Simulation summary

WMoSe6 in P4/mmm by LDA → volume of the unit cell 229.8 Å³, number of atoms in the cell 8, volume per atom 28.72 Å³
cubic CsAlH4 in F-43m, #216 by SCAN0 → cell volume 496.6 Å³, number of formula units Z 4
ilmenite-type LiNbO3 by PBE → unit-cell volume (hexagonal axes, Z = 6) 344.4 Å³, volume per atom 11.48 Å³
NaMgPO4 in I-4 by r2SCAN+rVV10 → unit-cell volume (Z = 2) 189.1 Å³
rock-salt LaAs by revPBE → unit cell volume (8 atoms) 244.4 Å³
triclinic CsZnBrCl3 in P1, #1 by r2SCAN → volume of the conventional unit cell (12 atoms) 423.5 Å³
orthorhombic ordered Si0.125Ge0.875 in Pmm2, #25 by GFN1-xTB (tight binding) → cell volume 192.4 Å³, number of atoms in the cell 8, volume per atom 24.04 Å³
tetragonal Cu3AsTe4 in I-42m, #121 by r2SCAN → cell volume V 424.0 Å³, number of atoms in the cell 16
tetragonal Mg7MnO8 in P4/mmm, #123 by PBEsol → volume of the conventional unit cell 152.5 Å³, number of formula units Z 1
tetragonal Fe7Ga in I4/mmm, #139 by r2SCAN → unit cell volume (Z = 2) 189.6 Å³
tetragonal SrMgGa3 in I-4m2, #119 by r2SCAN → unit cell volume (Z = 2) 219.7 Å³, volume per atom 21.97 Å³
MoSi2-type OsAl2 by PET-OMAD-S (machine-learned potential) → unit cell volume 82.70 Å³, number of formula units Z 2